Computed values

HSE06 predicts that N-site Si in cubic Hf3N4 (remark: further charges may be stable) has an E(3+/+) - E_VBM of 1.08 eV, an E_CBM - E(3+/+) of 0.87 eV, an E(+/−) - E_VBM of 1.43 eV and an E_CBM - E(+/−) of 0.52 eV.
DD-RSH-CAM predicts that a Si vacancy defect in triclinic Ge7Si25 (P1) (site 1a: 0.87 0.88 0.13) has an E(0/−) - E_VBM of 0.61 eV, an E_CBM - E(0/−) of 0.39 eV, an E(−/2−) - E_VBM of 0.85 eV and an E_CBM - E(−/2−) of 0.15 eV.
r²SCAN with HSE06 band edges predicts that O-site Cl in rhombohedral Ba3Sc4O9 (R-3m) (Wyck. 18h, x/a = 0.16, y/b = 0.84, z/c = 0.78) (remark: further charges may be stable) has an E(+/0) - E_VBM of 4.21 eV and an E_CBM - E(+/0) of 0.75 eV.
HSE06 predicts that Ge-site Sb in kesterite-type Ag2ZnGeS4 has an E(+/0) - E_VBM of 1.44 eV, an E_CBM - E(+/0) of 0.71 eV, an E(0/−) - E_VBM of 1.70 eV and an E_CBM - E(0/−) of 0.46 eV.
r²SCAN with HSE06 band edges predicts that Ti on Ca's site in orthorhombic CaTiO3 (Pnma) (remark: further charges may be stable; By its imaginary polar vibration the perfect crystal would distort at 0 K, and these numbers are for the undistorted form) has an E(2+/+) - E_VBM of 3.39 eV and an E_CBM - E(2+/+) of 0.53 eV.
HSE06 predicts that a S vacancy defect in orthorhombic HgCd2SeS2 (Cmc2_1) (remark: further charges may be stable) has an E(2+/0) - E_VBM of 0.93 eV and an E_CBM - E(2+/0) of 0.46 eV.
HSE06 gives interstitial H in Ga27As26N (P1) an E(+/0) - E_VBM of 1.02 eV and an E_CBM - E(+/0) of 0.05 eV.
r²SCAN with HSE06 band edges gives an In vacancy defect in orthorhombic Mg2InSbN4 (Pmn2_1) an E(3+/2+) - E_VBM of 0.29 eV, an E_CBM - E(3+/2+) of 1.95 eV, an E(2+/+) - E_VBM of 0.78 eV and an E_CBM - E(2+/+) of 1.46 eV.
r²SCAN with HSE06 band edges gives Cl on O's site in BaZn2(PO4)2 (P21/c) (site 4e at 0.44 0.65 0.62) an E(+/−) - E_VBM of 3.80 eV and an E_CBM - E(+/−) of 2.31 eV.
r²SCAN with HSE06 band edges gives a Cu vacancy defect in monoclinic CuNbO3 (C2/m) (on the 4g position, fractional coordinates 0, 0.15, 0) (remark: further charges may be stable) an E(0/−) - E_VBM of 0.51 eV and an E_CBM - E(0/−) of 1.70 eV.
r²SCAN with HSE06 band edges predicts that a Co vacancy defect in monoclinic CoP2 (P2_1/c) (remark: further charges may be stable) has an E(+/0) - E_VBM of 0.49 eV and an E_CBM - E(+/0) of 0.27 eV.
r²SCAN with HSE06 band edges gives an Al vacancy defect in orthorhombic CaAl4S7 (Pmn2_1) (site multiplicity 4, Wyckoff letter b, coordinates 0.25, 0.84, 0.73) an E(3+/2+) - E_VBM of 0.29 eV, an E_CBM - E(3+/2+) of 4.23 eV, an E(2+/+) - E_VBM of 0.75 eV, an E_CBM - E(2+/+) of 3.77 eV, an E(+/−) - E_VBM of 1.82 eV and an E_CBM - E(+/−) of 2.70 eV.